With r2SCAN meta-GGA, we obtain for La2NiPdCu (space group P21/m) a Drude plasma frequency of 3.01 eV, an RMS Fermi velocity of 3.36 ×10⁵ m/s, a product of electrical resistivity ρ and carrier mean free path λ of 19.4 ×10⁻¹⁶ Ω m², an ωp,min of 2.59 eV, a largest principal plasma frequency of 3.51 eV and a ρλ product along the best axis of 15.1 ×10⁻¹⁶ Ω m².
Calculations on La6CuTe2 (space group P-62m) with r2SCAN+rVV10 yield a Drude plasma frequency of 2.04 eV, an RMS Fermi velocity of 2.43 ×10⁵ m/s, an ωp,min of 1.51 eV and a largest principal plasma frequency of 2.83 eV.
Calculations on SrYPt₂P₂ (space group P3̄m1) with r2SCAN meta-GGA yield a Drude plasma frequency of 4.05 eV, an RMS Fermi velocity of 8.52 ×10⁵ m/s, a product of electrical resistivity ρ and carrier mean free path λ of 26.0 ×10⁻¹⁶ Ω m², an ωp,min of 0.57 eV, a largest principal plasma frequency of 4.94 eV and a ρλ product along the best axis of 17.4 ×10⁻¹⁶ Ω m².
With r2SCAN meta-GGA, we obtain for Ti₄WIr₃ (space group I4/mmm) a Drude plasma frequency of 3.93 eV, an RMS Fermi velocity of 4.15 ×10⁵ m/s, a product of electrical resistivity ρ and carrier mean free path λ of 13.9 ×10⁻¹⁶ Ω m², an ωp,min of 2.94 eV, a largest principal plasma frequency of 4.34 eV and a ρλ product along the best axis of 11.3 ×10⁻¹⁶ Ω m².